1. KEuPSe4 in P21/m, #11: r2SCAN+D4 spin moment of Eu 6.85 μB